r2SCAN gives NiIr<sub>2</sub> in Immm a percent change of axes for 1 percent of volume (a) of 0.33, a percent change of axes for 1 percent of volume (b) of 0.38 and a percent change of axes for 1 percent of volume (c) of 0.30.

r²SCAN+U predicts that Sr2CrSbO6 in C2/m has a percent change of axes for 1 percent of volume (a) of 0.33, a percent change of axes for 1 percent of volume (b) of 0.35 and a percent change of axes for 1 percent of volume (c) of 0.30.

r²SCAN+rVV10 gives Hg<sub>4</sub>CdTeSe<sub>4</sub> in I-4m2 a percent change of axes for 1 percent of volume (a) of 0.32 and a percent change of axes for 1 percent of volume (c) of 0.37.

r2SCAN predicts that TiTe in P6<sub>3</sub>/mmc has a percent change of axes for 1 percent of volume (a) of 0.49 and a percent change of axes for 1 percent of volume (c) of 0.03.